DFT results

Crystal  Space group  System  Functional  Remark  Formation energy with Fermi level in mid gap [eV]
wurtz-stannite Cu$_2$CdSiS$_4$  -  vacant sulfur site (Va$_\text{S}$), 4b lattice site, (x, y, z) = (0.22, 0.84, 0.87), growth limit where this defect forms most easily  r2SCAN with HSE06 band edges  -  1.79
triclinic BiNbO$_4$  -  vacant bismuth site (Va$_\text{Bi}$), 2i site, fractional coordinates 0.22, 0.17, 0.13, growth regime where this defect forms most readily  r2SCAN with HSE06 band edges  further charges may be stable  1.25
Al$_4$C$_2$SeS  I$\bar{4}$, No. 82  vacant selenium site (Va$_\text{Se}$), in the growth regime where the defect forms most readily  r2SCAN with HSE06 band edges  further charges may be stable  1.76
AgGa$_2$AsSe$_2$  I$\bar{4}$m2, No. 119  vacant arsenic site (Va$_\text{As}$), in the growth regime where the defect forms most readily  r2SCAN+rVV10 with HSE06 band edges  further charges may be stable  3.03
SiAs4Se8  F-43m  N on Se's site, site 16e at 0.12 0.12 0.12, in the growth that favours it most  r2SCAN+rVV10 with HSE06 band edges  -  2.13
Cu$_2$ZnSnSe$_3$S  P1, No. 1  aluminum dopant on a tin site (Al$_\text{Sn}$), in the growth regime where the defect forms most readily  r2SCAN with HSE06 band edges  -  0.50
YCoO$_3$  Pnma, No. 62  fluorine dopant on an oxygen site (F$_\text{O}$), Wyckoff position 8d at (0.2, 0.55, 0.69), chemical potentials set by the host's decomposition phases  r2SCAN with HSE06 band edges  -  0.85
alpha-V2O5  Pmmn  interstitial H, in the growth that favours it most  r2SCAN+rVV10 with HSE06 band edges  -  -0.62
wurtsalt ZnZrN2  P3m1  interstitial N, in equilibrium with the phases into which the crystal would decompose  r2SCAN with HSE06 band edges  further charges may be stable  3.20
BiS$_2$  C2/m, No. 12  vacant sulfur site (Va$_\text{S}$), 4i site, fractional coordinates 0.42, 0, 0.47, growth regime where this defect forms most readily  r2SCAN+rVV10 with HSE06 band edges  -  0.69
Rb2(OH)Br  P21/m  interstitial H, in the growth that favours it most  r2SCAN+rVV10 with HSE06 band edges  -  0.72
tetragonal double perovskite Sr$_2$GaSbO$_6$  -  antimony antisite on the gallium site (Sb$_\text{Ga}$), in the growth regime where the defect forms most readily  r2SCAN with HSE06 band edges  further charges may be stable  -1.39
C$_6$H$_3$Cl$_2$OTl  P2$_1$/c, No. 14  vacant hydrogen site (Va$_\text{H}$), Wyckoff position 4e at (0.14, 0.68, 0.57), chemical potentials fixed by the host's decomposition products  r2SCAN+rVV10 with HSE06 band edges  -  1.67
trigonal Mg$_3$Sb$_2$  -  lithium at an interstitial site (Li$_\text{i}$), in the growth regime where the defect forms most readily  r2SCAN+rVV10 with HSE06 band edges  -  0.52
BaLa2ZnO5  I4/mcm  Ba vacancy, in the growth that favours it most  r2SCAN with HSE06 band edges  further charges may be stable  0.29
Cu$_2$CdSnSe$_2$S$_2$  C2, No. 5  fluorine dopant on a selenium site (F$_\text{Se}$), in the growth regime where the defect forms most readily  r2SCAN with HSE06 band edges  further charges may be stable  1.04
BiO$_2$  C2/c, No. 15  vacant oxygen site (Va$_\text{O}$), 8f site at (0.09, 0.08, 0.98), in equilibrium with the host's decomposition products  r2SCAN with HSE06 band edges  further charges may be stable  0.63
SrAu$_2$O$_4$  I4$_1$/a, No. 88  gold antisite on the strontium site (Au$_\text{Sr}$), at the chemical potentials of the host's decomposition phases  r2SCAN with HSE06 band edges  -  3.64
ordered Ga$_{0.2}$Al$_{0.8}$P  Imm2, No. 44  silicon dopant on a gallium site (Si$_\text{Ga}$), in the growth regime where the defect forms most readily  r2SCAN with HSE06 band edges  -  -0.10
wurtz-stannite AgCd$_2$GaS$_4$  -  fluorine dopant on a sulfur site (F$_\text{S}$), 4b lattice site, (x, y, z) = (0.23, 0.67, 0.61), growth limit where this defect forms most easily  r2SCAN with HSE06 band edges  -  0.95
Rb2CuTaSe4  Fddd  Se vacancy, in the growth that favours it most  r2SCAN+rVV10 with HSE06 band edges  further charges may be stable  2.47
Y$_2$(CN$_2$)$_3$  R$\bar{3}$c, No. 167  lanthanum dopant on an yttrium site (La$_\text{Y}$), at the chemical potentials of the host's decomposition phases  r2SCAN with HSE06 band edges  -  0.40
AgZn$_3$GaS$_5$  P1, No. 1  fluorine dopant on a sulfur site (F$_\text{S}$), 1a site at x = 0.1, y = 0.13, z = 0.4, growth conditions giving the lowest defect formation energy  r2SCAN with HSE06 band edges  -  1.48
kesterite Ag$_2$ZnGeSe$_4$  -  silver antisite on the zinc site (Ag$_\text{Zn}$), in the growth regime where the defect forms most readily  r2SCAN with HSE06 band edges  further charges may be stable  0.29